Computed values

In2Al3P3S3 [Pmm2] by PET-OMat-S (machine-learned potential) -> atomic volume 23.9 Å³ per atom
corundum-type Co2O3 by r2SCAN+U -> magnetic moment per atom 0.00 μ_B/atom
Cu2ZnSiSe2S2 [Pmn21], random alloy by DFT-HSE06 -> band gap from the valence band maximum to the conduction band edge near k = (0, 0, 0.4) 2.49 eV
a-GeSbTe (atomic ratio Ge:Sb:Te = 17:33:50) by r2SCAN with HSE06's shift (remark: a learned potential made the glass; this method failed a lab check: Tauc gap, between like materials) -> calculated Tauc-plot optical bandgap 0.475 eV
Y3Au7Ga4 [C2/m] by DFT-r2SCAN -> calculated E_gap 0.00 eV
AgBiGe2O6 [C2/c] by DFT-r2SCAN -> electron density-of-states effective mass 2.0 m₀, N_C (300 K) 7.2e+19 cm^-3, splitting between the lowest and second-lowest conduction bands 0.37 eV, effective mass of a hole (m*_h) 3.6 m₀, valence-band density-of-states effective mass 3.8 m₀, valence band effective density of states N_v at room temperature 1.8e+20 cm^-3
BaSrInSbO6 [F-43m] by DFT-HSE06 -> calculated E_gap 2.89 eV
ordered PdIn0.75Ga0.25 [R3] by DFT-r2SCAN -> atomic volume 17.1 Å³ per atom
LiZn(CO3)(OH) [Pmn21], for T = 300 K by DFT-r2SCAN -> median v_g (heat carriers) 2.7 km s⁻¹
Fm-3m CaTe(100) on P4/nmm AgLaOS(001) by r2SCAN+rVV10 with HSE06 band edges -> ΔE_v (CaTe relative to AgLaOS) 0.44 eV, ΔE_c (CaTe relative to AgLaOS) 0.07 eV
Ag3NbF8 [C222] by r2SCAN+rVV10 -> electron effective mass along b 10 m₀, electron effective mass along [100] 12 m₀, electron effective mass along the c axis 19 m₀
RbTl3Cr2Cl9 [P-3m1] by r2SCAN+U+rVV10 -> valence band effective density of states N_v at room temperature 1.2e+20 cm^-3, valence-band separation E_v1 − E_v2 within the VBM spin channel 1.47 eV, separation of the valence-band edges of the two spin channels 2.13 eV
Hf2TlC [P63/mmc], ε = +3% along [0001], all other strain components zero by DFT (LDA) -> near-Fermi-level density of states (DOS, window half-width ≈ 0.2 eV) 0.248 states/eV per atom
Rb2NaLiSe2 [Ibam] by DFT-HSE06 -> calculated E_gap 3.16 eV
Ti2NbV [F-43m] by DFT-r2SCAN -> magnetization 0.043 T, degree of spin polarisation at the Fermi energy 54 %
Cs2TlP [Imm2] by r2SCAN+rVV10 -> hull distance 60 meV per atom, cohesive energy (E_coh) 2.22 eV per atom, density 4.96 g/cm³, formation energy E_f calculated with spin–orbit coupling (SOC) -0.364 eV per atom
Ba5P4(001) slab [Pnma], terminated by 2 Ba over 2 Ba and P, from the bulk band edges by DFT-HSE06 -> VBM depth below vacuum 2.15 eV
Hf2Sn2O [P4/mmm] by BEEF-vdW -> lowest Γ-point phonon frequency excluding acoustic modes (imaginary reported as negative) 25.45 1/cm
SrBiVO5 [P-1], holes by HSE06+SOC -> maximum power factor per unit relaxation time (PF/τ) at room temperature 8.9 ×10¹⁰ W/(m K² s), maximum power factor per unit relaxation time (PF/τ) at 600 K 18 ×10¹⁰ W/(m K² s), maximum power factor per unit relaxation time (PF/τ) at 900 K 21 ×10¹⁰ W/(m K² s)
ZrGaZn2 [I4/mmm] by PET-OMAD-S (machine-learned potential) -> lowest Γ-point phonon frequency excluding acoustic modes (imaginary reported as negative) 18.80 1/cm
La3BiO3 [C2/m], holes by HSE06+SOC -> maximum PF/τ at room temperature with a Seebeck coefficient of at least 100 μV/K in magnitude 14 ×10¹⁰ W/(m K² s)
amorphous Ge14S50Se36 by r2SCAN+rVV10 (remark: a learned potential made the glass; this method failed its lab check; its conductivities tend to be low) -> harmonic Allen-Feldman heat conductivity at room temperature 0.134 W m⁻¹ K⁻¹, thermal diffusivity (300 K) 0.102 mm²/s
Hf2ZrN4 [Cmcm] by DFT-r2SCAN -> energy separation between the two highest valence bands 0.24 eV
spinel CdIn2O4 [Fd-3m] by B3LYP -> calculated E_gap 2.69 eV